Calculated properties

1. BaLa6ThAs7O (P4/mmm): r2SCAN+rVV10 unit cell volume 452.3 Å³, number of atoms in the cell 16